Computed values

* aeschynite-type CrO$_{6}$WY: DFT (r2SCAN) total spin moment per formula unit 0.00 μB
* AlISb (space group P$\bar{3}$m1, no. 164): rev-vdW-DF2 net magnetic moment 0.00 μB per formula unit
* VTe5 (space group Cmcm): rVV10 (remark: other calculations of this phase find no net moment) total spin moment 0.99 μB/formula unit
* Co$_{4}$Ir$_{3}$ (space group Immm, no. 71): DFT (PBEsol) (remark: doubtful; other calculations of this phase find no net moment) magnetic moment 4.02 μB/formula unit
* Cu$_{3}$O$_{4}$ (space group C2/c, no. 15): r2SCAN+U+rVV10 (remark: the magnetic order is undecided) magnetic moment 1.00 μB/formula unit
* Au$_{3}$KS$_{2}$ (space group P2$_{1}$3, no. 198): HSEsol total magnetic moment 0.00 μB/formula unit
* Cu$_{3}$O$_{16}$P$_{4}$Pb$_{3}$ (space group C2/c, no. 15): r2SCAN+U magnetic moment per formula unit 1.00 μB
* MnAu4 (space group I4/m): DFT (PBE) total spin moment 4.17 μB/formula unit